compound, space group, case, method, result
LaAcTh2Sb4, P2/m, -, r2SCAN+rVV10, field gradient Vzz (La) -0.30 ×10²¹ V/m²; field gradient's asymmetry (La) 0.39; quadrupole coupling size (La) 1.50 MHz; highest NQR line (La) 0.316 MHz; field gradient Vzz (Ac) -1.38 ×10²¹ V/m²; field gradient's asymmetry (Ac) 0.42
TaNi₅Al₄, P4/mmm, -, r2SCAN meta-GGA, nearest neighbours (Ni–Al) 2.45 Å; nearest neighbours (Ta–Ni) 2.70 Å
SrMg3TiN4, I41/a, self-trapped hole, r2SCAN meta-GGA, trapping energy 0.10 eV; level above valence band 0.69 eV; distortion energy 0.59 eV
K₃ErSi₃O₈(OH)₂, Pnma, "fluorine-on-oxygen substitution, 4c (0.3, 0.25, 0.84)", r2SCAN with HSE06 band edges, unpaired electrons (charge +1) 0.00; unpaired electrons (charge 0) 1; unpaired electrons (charge -1) 0.00